Computed values

Ag₂Ga₂Bi (I4/mmm) by DFT (r2SCAN) => elastic stiffness constant C11 81.2 GPa, elastic stiffness constant C12 73.3 GPa, elastic stiffness constant C13 56.4 GPa, elastic stiffness constant C33 99.9 GPa, elastic stiffness constant C44 26.0 GPa, elastic stiffness constant C66 13.4 GPa
Mg₂PtGa₆ (C2/m) by DFT (r2SCAN) => elastic stiffness constant C44 18.7 GPa, elastic stiffness constant C55 16.3 GPa, elastic stiffness constant C66 5.0 GPa, elastic stiffness constant C15 7.6 GPa, elastic stiffness constant C25 -7.4 GPa, elastic stiffness constant C35 -1.0 GPa
Mn₂Ga₂Sn (C2/m) by DFT (r2SCAN) => elastic stiffness constant C11 109 GPa, elastic stiffness constant C12 51.9 GPa, elastic stiffness constant C13 5.2 GPa, elastic stiffness constant C22 126 GPa, elastic stiffness constant C23 19.0 GPa, elastic stiffness constant C33 189 GPa
Zr₃RuRh₂Ga₃ (P6̄2m) by DFT (r2SCAN) => elastic stiffness constant C11 264 GPa, elastic stiffness constant C12 139 GPa, elastic stiffness constant C13 127 GPa, elastic stiffness constant C33 193 GPa, elastic stiffness constant C44 72.2 GPa
Co₂Fe₃Sb(PO₄)₆ (P1) by r²SCAN+U => elastic stiffness constant C45 -2.3 GPa, elastic stiffness constant C46 0.5 GPa, elastic stiffness constant C56 5.7 GPa
YZnInTe₃ (Cmcm) by r²SCAN+rVV10 => elastic stiffness constant C11 67.5 GPa, elastic stiffness constant C12 22.2 GPa, elastic stiffness constant C13 10.3 GPa, elastic stiffness constant C22 37.0 GPa, elastic stiffness constant C23 10.9 GPa, elastic stiffness constant C33 66.6 GPa
ZnSnF4 (P1) by DFT (r2SCAN) => elastic stiffness constant C24 -1.9 GPa, elastic stiffness constant C25 1.8 GPa, elastic stiffness constant C26 0.1 GPa, elastic stiffness constant C34 3.7 GPa, elastic stiffness constant C35 1.1 GPa, elastic stiffness constant C36 0.1 GPa
MgCl₂·2H₂O (C2/m) by r²SCAN+rVV10 => elastic stiffness constant C44 14.9 GPa, elastic stiffness constant C55 15.5 GPa, elastic stiffness constant C66 15.5 GPa, elastic stiffness constant C15 7.2 GPa, elastic stiffness constant C25 14.6 GPa, elastic stiffness constant C35 6.7 GPa
HfTa₂Te₆ (C2/m) by r²SCAN+rVV10 => elastic stiffness constant C44 27.1 GPa, elastic stiffness constant C55 16.7 GPa, elastic stiffness constant C66 23.0 GPa, elastic stiffness constant C35 13.9 GPa
AlSbSe₃ (Cmc2₁) by r²SCAN+rVV10 (remark: elastically unstable) => elastic stiffness constant C11 77.5 GPa, elastic stiffness constant C12 14.6 GPa, elastic stiffness constant C13 24.9 GPa, elastic stiffness constant C22 29.8 GPa, elastic stiffness constant C23 19.8 GPa, elastic stiffness constant C33 61.2 GPa
YAg₃Ti₄O₁₂ (Im3̄) by DFT (r2SCAN) => elastic stiffness constant C11 320 GPa, elastic stiffness constant C12 160 GPa, elastic stiffness constant C44 97.7 GPa
InSb₂Se (P2₁/m) by r²SCAN+rVV10 => elastic stiffness constant C44 22.4 GPa, elastic stiffness constant C55 9.9 GPa, elastic stiffness constant C66 14.5 GPa, elastic stiffness constant C15 -12.6 GPa, elastic stiffness constant C25 1.7 GPa, elastic stiffness constant C35 -3.8 GPa
Ca₂IrPd₃Si₄ (P4̄m2) by DFT (r2SCAN) => elastic stiffness constant C11 187 GPa, elastic stiffness constant C12 71.7 GPa, elastic stiffness constant C13 105 GPa, elastic stiffness constant C33 184 GPa, elastic stiffness constant C44 56.6 GPa, elastic stiffness constant C66 57.3 GPa
Li₂CrCl₄ (C2/c) by r²SCAN+U => elastic stiffness constant C11 42.6 GPa, elastic stiffness constant C12 26.6 GPa, elastic stiffness constant C13 22.6 GPa, elastic stiffness constant C22 41.2 GPa, elastic stiffness constant C23 22.5 GPa, elastic stiffness constant C33 35.5 GPa
TaNiAu₂ (P4mm) by DFT (r2SCAN) => elastic stiffness constant C11 201 GPa, elastic stiffness constant C12 168 GPa, elastic stiffness constant C13 172 GPa, elastic stiffness constant C33 207 GPa, elastic stiffness constant C44 64.7 GPa, elastic stiffness constant C66 37.6 GPa
In₆Ga (C2/m) by DFT (r2SCAN) (remark: elastically unstable) => elastic stiffness constant C44 -0.9 GPa, elastic stiffness constant C55 19.2 GPa, elastic stiffness constant C66 1.0 GPa, elastic stiffness constant C15 5.0 GPa, elastic stiffness constant C25 10.6 GPa, elastic stiffness constant C35 -11.8 GPa
SrMg2Al (Cmcm) by DFT (r2SCAN) => elastic stiffness constant C11 71.5 GPa, elastic stiffness constant C12 22.6 GPa, elastic stiffness constant C13 29.7 GPa, elastic stiffness constant C22 63.3 GPa, elastic stiffness constant C23 8.2 GPa, elastic stiffness constant C33 52.4 GPa
Na₃Ca₂OsO₆ (C2/m) by DFT (r2SCAN) => elastic stiffness constant C11 195 GPa, elastic stiffness constant C12 56.2 GPa, elastic stiffness constant C13 39.0 GPa, elastic stiffness constant C22 187 GPa, elastic stiffness constant C23 32.0 GPa, elastic stiffness constant C33 137 GPa
Y₃AgGa₂ (P3̄m1) by DFT (r2SCAN) => elastic stiffness constant C11 125 GPa, elastic stiffness constant C12 49.8 GPa, elastic stiffness constant C13 41.3 GPa, elastic stiffness constant C33 132 GPa, elastic stiffness constant C44 27.4 GPa, elastic stiffness constant C14 -12.6 GPa
Th2Mn12P7 (P-6) by DFT (r2SCAN) => elastic stiffness constant C11 194 GPa, elastic stiffness constant C12 37.3 GPa, elastic stiffness constant C13 55.9 GPa, elastic stiffness constant C33 172 GPa, elastic stiffness constant C44 87.0 GPa
TmCuSi (P63/mmc) by DFT (r2SCAN) => elastic stiffness constant C11 233 GPa, elastic stiffness constant C12 63.5 GPa, elastic stiffness constant C13 73.1 GPa, elastic stiffness constant C33 117 GPa, elastic stiffness constant C44 67.7 GPa
strontium phosphide (Sr₃P₂) (P3̄m1) by r²SCAN+rVV10 => elastic stiffness constant C11 76.6 GPa, elastic stiffness constant C12 35.4 GPa, elastic stiffness constant C13 33.9 GPa, elastic stiffness constant C33 29.7 GPa, elastic stiffness constant C44 33.9 GPa, elastic stiffness constant C14 -10.1 GPa
AgBi₂IrO₆ (R3) by DFT (r2SCAN) => elastic stiffness constant C11 159 GPa, elastic stiffness constant C12 124 GPa, elastic stiffness constant C13 76.8 GPa, elastic stiffness constant C33 71.6 GPa, elastic stiffness constant C44 29.9 GPa, elastic stiffness constant C14 -6.4 GPa
Zn₂Ge₂As₃P (C2) by DFT (r2SCAN) => elastic stiffness constant C44 59.1 GPa, elastic stiffness constant C55 41.7 GPa, elastic stiffness constant C66 60.6 GPa, elastic stiffness constant C15 -13.7 GPa, elastic stiffness constant C25 0.8 GPa, elastic stiffness constant C35 13.4 GPa
Y₂Rh₁₂P₇ (P3̄) by DFT (r2SCAN) => elastic stiffness constant C15 0.6 GPa
Sc₄Mg₃In (R3̄m) by DFT (r2SCAN) => elastic stiffness constant C11 127 GPa, elastic stiffness constant C12 31.4 GPa, elastic stiffness constant C13 14.7 GPa, elastic stiffness constant C33 144 GPa, elastic stiffness constant C44 31.8 GPa, elastic stiffness constant C14 -24.3 GPa
Pd₂Pt₈Zn (C2/m) by DFT (r2SCAN) => elastic stiffness constant C11 321 GPa, elastic stiffness constant C12 216 GPa, elastic stiffness constant C13 182 GPa, elastic stiffness constant C22 308 GPa, elastic stiffness constant C23 212 GPa, elastic stiffness constant C33 330 GPa
HfTiB3 (Cmcm) by DFT (r2SCAN) => elastic stiffness constant C44 237 GPa, elastic stiffness constant C55 261 GPa, elastic stiffness constant C66 226 GPa
Mn3F8 (Cc) by r²SCAN+U+rVV10 => elastic stiffness constant C46 -1.3 GPa
CuZnAs2O7 (P21/c) by DFT (r2SCAN) => elastic stiffness constant C11 223 GPa, elastic stiffness constant C12 118 GPa, elastic stiffness constant C13 76.3 GPa, elastic stiffness constant C22 214 GPa, elastic stiffness constant C23 89.4 GPa, elastic stiffness constant C33 120 GPa
La₂CoPtO₆ (R3̄) by r²SCAN+U => elastic stiffness constant C15 14.6 GPa
Sc₄PtAu₂Zn (R3̄m) by DFT (r2SCAN) => elastic stiffness constant C11 177 GPa, elastic stiffness constant C12 90.3 GPa, elastic stiffness constant C13 71.9 GPa, elastic stiffness constant C33 185 GPa, elastic stiffness constant C44 36.2 GPa, elastic stiffness constant C14 -9.3 GPa